DFT (r2SCAN) run on CdPo (space group Pnnm) finished: total magnetic moment per atom = 0.00 μB/atom
DFT (r2SCAN) run on Ba5Mo3Tc2O15 (space group R-3m) finished: total magnetic moment per atom = 0.00 μB/atom
revPBE run on cubic Laves phase Cr2Zr finished: total magnetic moment per atom = 0.00 μB/atom
r²SCAN+U run on Fe2B2O5 (space group P-1) finished: total magnetic moment per atom = 0.00 μB/atom
hybrid DFT (HSE06) run on Ca3SrN2F2 (space group Pmmn) finished: total magnetic moment per atom = 0.00 μB/atom
DFT (r2SCAN) run on high-pressure UO3 finished: total magnetic moment per atom = 0.00 μB/atom
DFT (r2SCAN) run on Zr2SnN (space group P63/mmc) finished: total magnetic moment per atom = 0.00 μB/atom
DFT (r2SCAN) run on ordered Ni3Sn0.75Ge0.25 (space group P4/mmm) finished: total magnetic moment per atom = 0.03 μB/atom
DFT (r2SCAN) run on La3MnAl3Ge2 (space group P-62m) finished: total magnetic moment per atom = 0.00 μB/atom
DFT (r2SCAN) run on Sn5GaSr (space group P3m1) finished: total magnetic moment per atom = 0.00 μB/atom
DFT (r2SCAN) run on Ba2NiGe2 (space group Cmmm) finished: total magnetic moment per atom = 0.00 μB/atom
DFT (r2SCAN) run on ZnRh2O5 (space group Pmn21) (remark: the magnetic order is undecided) finished: total magnetic moment per atom = 0.00 μB/atom
DFT (r2SCAN) run on AlPdMn2 (space group I4/mmm) (remark: the magnetic order is undecided) finished: total magnetic moment per atom = 0.00 μB/atom
SOGGA run on Cu3FeSb4Te4 (space group Pm) (remark: not the ground state) finished: total magnetic moment per atom = 0.20 μB/atom
DFT (r2SCAN) run on BaLa4Al3Si7 (space group P-6m2) finished: total magnetic moment per atom = 0.00 μB/atom
hybrid DFT (HSE06) run on MnMg2Cl6 (space group C2/m), spins alternating (110) planes finished: total magnetic moment per atom = 0.00 μB/atom
r²SCAN+rVV10 run on Cd4Te3S (space group Pmm2) finished: total magnetic moment per atom = 0.00 μB/atom
r²SCAN+rVV10 run on C9H6EuN3O7 (space group P-1) finished: total magnetic moment per atom = 0.23 μB/atom
r²SCAN+rVV10 run on NpNaH2Cl8 (space group P-1) finished: total magnetic moment per atom = 0.17 μB/atom
DFT (r2SCAN) run on YAu2S4O16 (space group C2/m) finished: total magnetic moment per atom = 0.04 μB/atom
AM05 run on SnMn3 (space group P6_3/mmc) (remark: in its own antiferromagnetic order) finished: total magnetic moment per atom = 0.00 μB/atom
DFT (r2SCAN) run on FeRh6Zn5 (space group Immm) finished: total magnetic moment per atom = 0.00 μB/atom
r²SCAN+D3(BJ) run on CuB2C8N8 (space group C2/m) finished: total magnetic moment per atom = 0.05 μB/atom
r²SCANh run on Bi2SrO6 (space group P-31m) finished: total magnetic moment per atom = 0.00 μB/atom